First-principles data

Ba2Ca(BO3)2 (C2/m) / HSE06 / magnetic moment per formula unit 0.00 μB
LiBeF3 (C222_1) / PBE / net magnetic moment per formula unit 0.00 μB
SrGaThTaN3 (Cmcm) / r2SCAN / magnetic moment 0.00 μB per formula unit
KNa2NiO2 (I4/mmm) / r2SCAN / total spin moment 0.00 μB per formula unit
Cd2SnGeO6 (R3) / HSE06 / magnetic moment per formula unit 0.00 μB
Tl2ZnSnSe4 (I-42m) / HSE06 / total magnetic moment 0.00 μB/formula unit
Gd2GeMoO8 (I-4) / r2SCAN / magnetic moment per formula unit 0.00 μB
Rb2Mn3S4 (Ibam) / r2SCAN / total magnetic moment per formula unit 0.00 μB
La4O5Te (I-4m2) / r2SCAN / magnetic moment 0.00 μB/formula unit
RbBF4 (P4/n) / r2SCAN / total spin moment 0.00 μB per formula unit
LiRhH2 (R-3m) / r2SCAN / net moment 0.00 μB/formula unit
NiCo2Ge (Fm-3m) / PBEsol (remark: another spin order may be lower) / net magnetic moment 2.18 μB per formula unit
Ni13Cu2Ge5 (P4/m) / r2SCAN / magnetic moment per formula unit 0.00 μB
RbMn2CuSb2 (P4/nmm) / r2SCAN / total magnetic moment 0.00 μB/formula unit
Ba4Sb2O (I4mm) / r2SCAN+rVV10 / total spin moment 0.00 μB/formula unit
NaMn3O6 (Cm) / PBE / magnetic moment 2.0 μB/formula unit
MnPtGe (P-6m2) / PBEsol+SOC / total spin moment 3.51 μB/formula unit
Nb2WVO8 (Cmm2) / r2SCAN (remark: another spin order may be lower) / net moment 2.83 μB/formula unit
Ag2Co3 (R-3m) / PBEsol (remark: another spin order may be lower) / net moment 5.01 μB per formula unit
La3Si2O (C2/c) / r2SCAN / total magnetic moment 0.00 μB/formula unit
AgCo2CrS4 (C2/m) / r2SCAN / total spin moment 0.00 μB/formula unit
GaCrMoTe4 (P-1) / r2SCAN+rVV10 (remark: the magnetic order is undecided) / magnetic moment 3.35 μB/formula unit
NaZnP (P4/nmm) / r2SCAN / total magnetic moment 0.00 μB per formula unit
Nd4CdS5F4 (P4/nmm) / r2SCAN (remark: 4f moments left out) / magnetic moment 0.00 μB/formula unit